[r²SCAN] Rb2TeI2Cl4 in C2/m: net moment per formula unit = 0.00 μB
[r²SCAN+rVV10] MgNi2Sb in Fm-3m: net moment per formula unit = 0.00 μB
[r²SCAN+U] Lu16Cu15NiO48 in P-1 (remark: the magnetic order is undecided): net moment per formula unit = 1.00 μB
[r²SCAN] Li2IrAuZn2 in P-3m1: net moment per formula unit = 0.00 μB
[r²SCAN] ZnSe6 in C2: net moment per formula unit = 0.00 μB
[PBE] FeMnB in Fmmm: net moment per formula unit = 2.93 μB
[r²SCAN] Ti2W2C3N in Fmm2 (remark: another spin order may be lower): net moment per formula unit = 1.53 μB
[PBEsol] FeNiB in Ima2: net moment per formula unit = 2.05 μB